Simulation summary

Crystal & Space group & Theory & Remark & Result \\
\hline
Na3GaH6 & Fm-3m & DFT (PBEsol) & - & unit cell volume (40 atoms) 464.3 Å³; volume per atom 11.61 Å³ \\
trigonal CsAgRhF6 & P312 & r2SCAN meta-GGA & - & unit cell volume (9 atoms) 186.9 Å³ \\
tetragonal UIn & P4/mmm & HSE06 hybrid DFT & doubtful: it relaxed to a cell whose proportions differ from the given one's by over 8% & unit cell volume 48.72 Å³; number of atoms in the cell 2 \\
monoclinic Ti3CrC & C2 & r2SCAN meta-GGA & - & unit cell volume 2254 Å³; number of formula units Z 32 \\
monoclinic Hf2SnS6 & C2/m & rev-vdW-DF2 & - & unit cell volume 405.6 Å³; number of formula units Z 2 \\
cubic lithium orthoantimonate & P-43n & DFT (PBEsol) & - & unit cell volume 175.6 Å³; number of formula units Z 2; volume per atom 10.97 Å³ \\
orthorhombic magnesium orthogermanate & Cmc21 & DFT (PBEsol) & - & unit cell volume (28 atoms) 264.0 Å³ \\
niningerite (magnesium sulfide) & - & HSE06 hybrid DFT & - & unit cell volume 140.1 Å³; number of formula units Z 4 \\
RbHI2 & I4/mcm & r2SCAN meta-GGA & - & unit cell volume 611.5 Å³; number of atoms in the cell 16 \\
orthorhombic technetium tetrachloride & Pbca & r²SCAN+rVV10 & - & unit cell volume (40 atoms) 971.6 Å³; volume per atom 24.29 Å³ \\
monoclinic Ag2In2TeSe3 & C2 & HSE06+D3 & - & unit cell volume 451.0 Å³; number of formula units Z 2 \\
tetragonal zinc fluoride & - & SevenNet-l3i5+D3(BJ) (machine-learned potential) & - & unit cell volume 72.00 Å³; number of formula units Z 2; volume per atom 12.00 Å³ \\
tetragonal BaLaPd4Ge2Si2 & P4/mmm & r2SCAN meta-GGA & - & unit cell volume 200.8 Å³; number of formula units Z 1; volume per atom 20.08 Å³ \\
tetragonal La5Au & P4/mmm & r2SCAN meta-GGA & - & unit cell volume 199.9 Å³; number of formula units Z 1 \\
Hf2OsPdP2 & P-4m2 & PET-OMat-S (machine-learned potential) & - & unit cell volume 109.0 Å³; number of atoms in the cell 6 \\
pyrite-type cobalt diselenide & - & DFT (PBE) & - & unit cell volume 198.5 Å³; number of formula units Z 4 \\